Simulation summary

compound  space group  method  theoretical energy gap [eV]
LaAuO  P4/nmm, #129  DFT-HSE06  0.4